First-principles data

alpha-Ti | r2SCAN | temperature coefficient of resistance (TCR) at 300 K 0.36 % per K | specific electrical resistance at 77 K 7.3 μΩ cm | 8 nm wire resistivity at 300 K along the best of three axes 59 μΩ cm | current-weighted MFP at 300 K 2.8 nm | transport relaxation time τ_tr (Drude model, 300 K) 6.8 fs | Wiedemann–Franz electronic thermal conductivity at 300 K 16 W m⁻¹ K⁻¹
SnTa3S6 (tin tantalum sulfide) (P63/mcm, No. 193) | r2SCAN | temperature coefficient of resistance (TCR) at 300 K 0.37 % per K | specific electrical resistance at 77 K 12 μΩ cm | 8 nm wire resistivity at 300 K along the best of three axes 70 μΩ cm | current-weighted MFP at 300 K 5.4 nm | transport relaxation time τ_tr (Drude model, 300 K) 12 fs | Wiedemann–Franz electronic thermal conductivity at 300 K 10 W m⁻¹ K⁻¹
rock-salt ZrC (Fm-3m) | r2SCAN | temperature coefficient of resistance (TCR) at 300 K 0.50 % per K | specific electrical resistance at 77 K 0.92 μΩ cm | current-weighted MFP at 300 K 21 nm | transport relaxation time τ_tr (Drude model, 300 K) 26 fs | Wiedemann–Franz electronic thermal conductivity at 300 K 40 W m⁻¹ K⁻¹ | plasma frequency 3.2 eV
IrO2 (iridium oxide) (P42/mnm, No. 136) | PBEsol+SOC | temperature coefficient of resistance (TCR) at 300 K 0.55 % per K | specific electrical resistance at 77 K 0.69 μΩ cm | 8 nm wire resistivity at 300 K along the best of three axes 24 μΩ cm | current-weighted MFP at 300 K 12 nm | transport relaxation time τ_tr (Drude model, 300 K) 35 fs | Wiedemann–Franz electronic thermal conductivity at 300 K 59 W m⁻¹ K⁻¹
intermetallic ScSn2 (I41/amd, No. 141) | PBEsol+SOC | temperature coefficient of resistance (TCR) at 300 K 0.35 % per K | specific electrical resistance at 77 K 5.1 μΩ cm | 8 nm wire resistivity at 300 K along the best of three axes 38 μΩ cm | current-weighted MFP at 300 K 6.7 nm | transport relaxation time τ_tr (Drude model, 300 K) 9.9 fs | Wiedemann–Franz electronic thermal conductivity at 300 K 25 W m⁻¹ K⁻¹
Zr3C (zirconium carbide) (R-3m, No. 166) | r2SCAN | temperature coefficient of resistance (TCR) at 300 K 0.36 % per K | specific electrical resistance at 77 K 11 μΩ cm | 8 nm wire resistivity at 300 K along the best of three axes 68 μΩ cm | current-weighted MFP at 300 K 3.0 nm | transport relaxation time τ_tr (Drude model, 300 K) 7.0 fs | Wiedemann–Franz electronic thermal conductivity at 300 K 13 W m⁻¹ K⁻¹
intermetallic LiNi2Sn (Fm-3m, No. 225) | PBEsol+SOC | temperature coefficient of resistance (TCR) at 300 K 0.35 % per K | specific electrical resistance at 77 K 1.7 μΩ cm | 8 nm wire resistivity at 300 K along the best of three axes 20 μΩ cm | current-weighted MFP at 300 K 11 nm | transport relaxation time τ_tr (Drude model, 300 K) 13 fs | Wiedemann–Franz electronic thermal conductivity at 300 K 82 W m⁻¹ K⁻¹
intermetallic ZrNiBi (F-43m, No. 216) | PBEsol+SOC | temperature coefficient of resistance (TCR) at 300 K 0.35 % per K | specific electrical resistance at 77 K 11 μΩ cm | 8 nm wire resistivity at 300 K along the best of three axes 65 μΩ cm | current-weighted MFP at 300 K 2.5 nm | transport relaxation time τ_tr (Drude model, 300 K) 5.5 fs | Wiedemann–Franz electronic thermal conductivity at 300 K 13 W m⁻¹ K⁻¹